r2SCAN meta-GGA run on TiCo₄Al₃ in I4/mmm, #139 finished: total spin moment = 0.00 μB/formula unit
r2SCAN meta-GGA run on V₆Mo₃C₈ in P6₃/mcm, #193 finished: total spin moment = 0.00 μB/formula unit
TPSS run on tetrataenite (FeNi) finished: total spin moment = 3.29 μB/formula unit
DFT (PBEsol) run on VWTaO₆ in P4₂nm, #102 (remark: not the ground state) finished: total spin moment = 1.02 μB/formula unit
r2SCAN meta-GGA run on Mn₂Fe₃O₂ in I4/mmm, #139 finished: total spin moment = 17.41 μB/formula unit
OFR2 run on hexagonal Mn3Ge in P63/mmc finished: total spin moment = 9.50 μB/formula unit
r²SCAN+rVV10 run on CsNa6Au2 in P4/mmm finished: total spin moment = 0.00 μB/formula unit
HSE06 hybrid DFT run on Ba₂ThGeO₆ in Fm3̄m, #225 finished: total spin moment = 0.00 μB/formula unit
revTPSS run on VWMo in P3m1, #156 finished: total spin moment = 0.00 μB/formula unit
PBE+U run on Cu₂CoCrO₄ in C2/m, #12 (remark: another spin order may be lower) finished: total spin moment = 5.00 μB/formula unit
r2SCAN meta-GGA run on Sn₃WO₆ in R3m, #160 finished: total spin moment = 0.00 μB/formula unit
r2SCAN meta-GGA run on L21 Co₂MnAl finished: total spin moment = 4.14 μB/formula unit